DFT results

According to r2SCAN, Sr2Ag (C2/m) has a unit cell volume (Z = 4) of 479.2 Å³.

According to PET-OMat-S (machine-learned potential), Hf1 Mn2 Ti3 (P4/mmm, tetragonal) has a unit cell volume of 92.31 Å³ and a number of formula units Z of 1.

According to PET-MAD-S 1.6 (machine-learned potential), rock-salt vanadium carbide (Fm-3m, cubic) has a unit cell volume (Z = 4) of 71.18 Å³.

At the r2SCAN level, CaCu2As2 (I4/mmm) shows a unit cell volume (Z = 2) of 178.3 Å³.

According to r2SCAN+rVV10, Pb2GeBr6 (P31m) has a unit cell volume (9 atoms) of 279.9 Å³.

At the PBE+D3(BJ) level, Re1 S1 Se1 (R3m, rhombohedral) shows a unit cell volume (hexagonal axes, Z = 3) of 162.4 Å³ and a volume per atom of 18.04 Å³.

According to SevenNet-0 (machine-learned potential), ordered AgI0.75Br0.25 (I-42m, tetragonal) has a unit cell volume of 564.3 Å³, a number of atoms in the cell of 16 and a volume per atom of 35.27 Å³.

According to r2SCAN+U, iseite (Mn2Mo3O8) has a unit cell volume (Z = 2) of 300.0 Å³.

At the r2SCAN level, CaRu4Sb12 (Im-3) shows a unit cell volume of 814.3 Å³ and a number of atoms in the cell of 34.

According to r2SCAN, Ca2 Ir2 Mg1 (Immm, orthorhombic) has a unit cell volume (10 atoms) of 214.4 Å³ and a volume per atom of 21.44 Å³.

At the HSE06 level, Al3AsSb2 (P63mc) shows a unit cell volume (Z = 2) of 325.7 Å³ and a volume per atom of 27.14 Å³.

According to PET-OMAD-S+D3(BJ) (machine-learned potential), Si3Ge3N8 (P-6) has a unit cell volume of 157.2 Å³, a number of formula units Z of 1 and a volume per atom of 11.23 Å³.

According to LDA, Pb4SSe3 (P4/mmm) has a unit cell volume (8 atoms) of 214.5 Å³.

At the r2SCAN level, Hf3Ni4Si4 (Immm) shows a unit cell volume (Z = 2) of 304.5 Å³.

At the HSE06 level, C1 Ga1 O1 Y1 (R-3m, rhombohedral) shows a unit cell volume (hexagonal axes, 24 atoms) of 326.1 Å³.

According to r2SCAN+rVV10, tungsten trioxide (P-421c, tetragonal) has a unit cell volume of 412.5 Å³ and a number of atoms in the cell of 32.